formula; space group; functional; result
SrZrAu2; P4/mmm; hybrid DFT (HSE06); unit cell volume (Z = 1) 94.69 Å³
Ni4Rh; I4/m; DFT (r2SCAN); unit-cell volume (Z = 2) 113.3 Å³
LaPd; P63/mmc; HSE12s+SOC; "conventional cell volume (4 atoms) 108.9 Å³; volume per atom 27.22 Å³"
K2CaH2Cl2; P4/mmm; DFT (LDA); "volume of the unit cell 166.4 Å³; number of atoms in the cell 7"
Sc7AlN8; R-3m; PET-OMat-S (machine-learned potential); "unit cell volume (hexagonal axes) 535.1 Å³; number of formula units Z 3; volume per atom 11.15 Å³"
In3Al2P5; C2/m; DFT (PBEsol); conventional cell volume (20 atoms) 371.3 Å³
YScO3; P63/mmc; MACE-MPA-0 (machine-learned potential); "unit cell volume 138.6 Å³; number of formula units Z 2; volume per atom 13.86 Å³"
half-Heusler TiNiSn; F-43m; rSCAN; volume of the conventional unit cell (Z = 4) 205.0 Å³
KP4N7; Pnma; DFT (r2SCAN); "volume of the unit cell 565.0 Å³; number of atoms in the cell 48; volume per atom 11.77 Å³"
Ru2AuAl3; P4/mmm; SevenNet-0 (machine-learned potential); volume of the conventional unit cell (Z = 1) 86.34 Å³
Nb3Te; Pm-3n; N12; "unit cell volume 141.7 Å³; number of atoms in the cell 8; volume per atom 17.71 Å³"
NaBaAgSnS4; I-4; SCAN+rVV10; "unit cell volume 403.7 Å³; number of atoms in the cell 16; volume per atom 25.23 Å³"